First-principles data

NbW (space group Pm-3m) / HSEsol (remark: doubtful: it includes the strain energy of another functional's geometry) / total energy with respect to the Cmmm structure 23.06 meV atom⁻¹